At the HSE06 level, tetragonal RbFrTe₄ in P4/mmm shows a calculated VBM–CBM gap of 0.00 eV.

According to r2SCAN, Ba3Pt7Sn2 in R-3m has a number of electrons in occupied 5p states per Sn atom of 2.8 and a centre of gravity of the occupied Sn 5p states with respect to the Fermi energy of -4.25 eV.

According to r2SCAN, triclinic Sn₁₁Co₇NiSb₂Te₁₁ in P-1 has a formation energy per atom of -0.13 eV atom⁻¹.

According to r2SCAN+rVV10, tetragonal Ba₄As₂Se in I-42d has a volumetric mass density of 5.32 g/cc, a formation energy with respect to competing phases of -41 meV atom⁻¹ and a cohesive energy Ec of 4.22 eV atom⁻¹.

At the r2SCAN level, tetragonal Cu₄Ti₃Si₆ in I4/mmm shows a rigidity modulus of 88.8 GPa, an elastic modulus (E) of 221 GPa, a Poisson coefficient of 0.24, a volumetric mass density of 5.38 g/cc, a bulk modulus (K) of 144 GPa and an AU of 0.21.

At the r2SCAN level, orthorhombic TaHf₃C₄ in Cmmm shows a rigidity modulus of 216 GPa and an elastic modulus (E) of 511 GPa.

At the r2SCAN level, Cs3RbNa2BiAs in P3m1 shows a mean atomic volume of 43.3 Å³/atom.

At the HSE06 level, triclinic ordered Mo₀.₂₅W₀.₇₅O₃ in P1 shows a polycrystalline shear modulus in the Voigt-Reuss-Hill approximation of 35.74 GPa, a Young's modulus (Voigt–Reuss–Hill average) of 88.64 GPa, a highest Γ-point phonon frequency of the simulation cell of 1102 cm⁻¹, an alloy formation enthalpy from the P21/c parent compounds WO₃ and MoO₃ of 3.457 meV atom⁻¹, a Poisson's ratio (Voigt–Reuss–Hill average) of 0.240 and a polycrystalline P-wave velocity of 4.058 km/s.

At the r2SCAN level, tetragonal Ta₅Ge₃ in I4/mcm (at T = 600 K) (remark: metallic, and in good metals electrons carry most of the heat; by r2SCAN, their part is 22 W/(m K) at 300 K; the lattice part leaves out scattering by electrons, so may be too high) shows a phonon thermal conductivity (κph) of 4.5 W/m·K, a κ_lat without phonon-isotope scattering of 4.5 W/m·K, a κph with boundary scattering for 100 nm grains of 3.1 W/m·K, a lattice thermal diffusivity αL of 1.8 mm²/s, a heat capacity at constant volume (Cv) of 2.47 MJ/(m³ K) and a heat-capacity-weighted mean anharmonic linewidth relative to frequency (%) of 1.0.

According to r2SCAN, rhombohedral Nb₇AuLi₂₄O₃₂ in R3m has a bulk modulus K of 101 GPa.

At the HSE06 level, Ba2CuO2I in P21/m shows a high-frequency dielectric constant of 3.54, a refr. index of 1.88, an optical anisotropy Δn of 0.048, an electronic zero-frequency reflectivity R(0) of 0.093 and an electronic contribution to the polarizability of 18.3 Å³ per formula unit.

At the r2SCAN+rVV10 with HSE06 band edges level, orthorhombic tetraindium triselenide (010) with a hexagonal yttrium disilicide (10-10) overlayer (remark: this method failed a lab check: a barrier's change between two metals on one substrate) shows an n-type Schottky barrier of 0.43 eV and a p-type Schottky barrier of 0.20 eV.

At the HSE06 + spin-orbit coupling level, CuAu-ordered InAlAs2 in P-4m2 shows a σ/τ at zero doping and T = 900 K of 0.00048 ×10¹⁸ per Ω m s.

At the r2SCAN level, HfN on diamond(111) shows an interface energy of 2.43 J/m2.

According to HSE06, SrNi2AsN in Cmcm has a max abs(m) in Ni atomic spheres of 1.02 μ_B and a max abs(m) in N atomic spheres of 0.55 μ_B.

According to r2SCAN, rhombohedral silicon monotelluride in R3m has a volumetric mass density of 5.10 g/cc, a formation energy with respect to competing phases of 366 meV atom⁻¹ and a cohesive energy Ec of 3.20 eV atom⁻¹.

At the r2SCAN+rVV10 level, Cs5PbS4 in Pmmn shows a convex hull distance ΔE_hull of 103 meV atom⁻¹, a cohesive energy Ec of 3.01 eV atom⁻¹, a volumetric mass density of 3.76 g/cc and a formation energy E_f calculated with spin–orbit coupling (SOC) of -1.067 eV atom⁻¹.

At the r2SCAN level, davanite (TiK₂Si₆O₁₅) shows a Si–O nearest-neighbor distance of 1.58 Å, a Ti–O nearest-neighbor distance of 1.94 Å and a K–O nearest-neighbor distance of 2.81 Å.

At the r2SCAN level, BiInTeO6 in P-31c shows a VB1–VB2 splitting of 0.81 eV.

At the HSE06 level, Fe2O(PO4) in C2/c shows a calculated VBM–CBM gap of 0.81 eV.

According to r2SCAN, orthorhombic Sn₄Pd₃Ca₂ in Cmce has an unscreened intraband plasma energy of 3.65 eV, a lowest principal unscreened plasma frequency of 3.14 eV, a lowest plasmon energy of 12.72 eV, a plasmonic quality factor −ε1/ε2 at 633 nm of 0.61, a fraction of incident sunlight absorbed by an opaque specimen of 35 % and a luminous transmittance T_lum for a 10 nm thin film of 32 %.

According to MACE-MPA-0 (machine-learned potential), monoclinic BiY₄P₂Se in P2/m has a polycrystalline shear modulus in the Voigt-Reuss-Hill approximation of 48.26 GPa, a Young's modulus (Voigt–Reuss–Hill average) of 119.2 GPa, a Poisson's ratio (Voigt–Reuss–Hill average) of 0.235, a polycrystalline P-wave velocity of 4.897 km/s, a polycrystalline shear wave velocity of 2.884 km/s and a Debye temperature from elastic constants of 324.4 K.

According to GW (G0W0 from r2SCAN), monoclinic rubidium hydrosulfide in P2₁/m has a calculated Eg^dir of 5.83 eV, a quasi-particle pole strength at the valence band top of 0.79, a quasi-particle pole strength at the conduction band bottom of 0.85, a calculated E_gap with SO coupling of 5.81 eV and a calculated lowest direct energy gap with spin–orbit effects of 5.81 eV.

According to r2SCAN+rVV10, the (001) surface of NaAuNb4Br4F24 in P-1 has an E_surf of 0.12 J/m2.